Calculated properties

DFT-r2SCAN predicts that the 193Ir Mössbauer effect in Ba3Ir4Ge4 (space group I-43m, #217) has an isomer shift against Ir metal (Ir) of -0.45 mm/s. r²SCAN+rVV10 gives the (10-4) face of ReO2F3 (space group P21/c, #14) (terminated by O0.5F0.5 (out of ReO2F2), with Re0.5O0.5F0.5 (out of ReO2F2), a half layer of F, a half layer of F, Re0.5O1.5F1.5 (out of ReO2F2), ReO1.5F1.5 (out of ReO2F2) and F beneath, from the bulk band edges) a surface electron affinity of 5.41 eV. DFT-r2SCAN predicts that ScHfTaO6 (space group P42nm, #102) has a nearest neighbours (Ta–O) of 1.99 Å, a nearest neighbours (Hf–O) of 2.08 Å and a nearest neighbours (Sc–O) of 2.10 Å. DFT-PBEsol predicts that ZrRuAg2 (space group I4/mmm) has an energy of formation of -0.14 eV per atom. r²SCAN+rVV10 predicts that Rb3Sr2NpS6 (space group C2/m, #12) has a mean electron mass of 5.00 electron masses. the study of doping limits (r²SCAN, against HSE06's band edges) predicts that calcite-type InBO3 has a n-type doping limit below the conduction-band bottom of -0.68 eV. r²SCAN + spin-orbit coupling predicts that ThZnPN (space group R-3m) has a valence spin splitting of 0.00 meV, a valence spin splitting coefficient α of 0.00 eV Å, a conduction spin splitting of 0.00 meV and a conduction spin splitting coefficient α of 0.00 eV Å. DFT (LDA) gives Ti3Ni2PdGe3 (space group Amm2, #38) an energy of formation of -0.73 eV per atom. DFT-r2SCAN predicts that NiPd3Ga4 (space group R3) has an interband ε2 (0.5 eV) of 45, an interband ε2 (0.75 eV) of 45, an interband ε2 (1 eV) of 25, an interband ε2 (1.25 eV) of 23, an interband ε2 (1.5 eV) of 24 and an interband ε2 (2 eV) of 31. DFT-r2SCAN gives Ca3Cu2O5 (space group Immm, #71) a mean spins with what they induce (Cu) of 0.58 μB. MVS predicts that NaMgBN2 (space group I-4m2, #119) (-1.5% [001] uniaxial strain) has a computed band gap of 2.55 eV. r²SCAN+rVV10 predicts that SrZrSe3 (space group Pnma, #62) has a quadrupole coupling size (Zr) of 16.2 MHz and a highest NQR line (Zr) of 4.67 MHz. DFT-r2SCAN gives SrAc2HfO6 (space group R3, #146) a distance to the next valence band of 0.07 eV. DFT-r2SCAN gives NaAgZn2F6 (space group C2/c, #15) an energy of formation of -2.34 eV per atom. DFT-r2SCAN predicts that Cu3CoSe4 (space group P-43m, #215) has an energy of formation of -0.21 eV per atom. DFT-r2SCAN predicts that SrCaFeTaO6 (space group P21, #4) has a net moment of 0.00 μB per atom.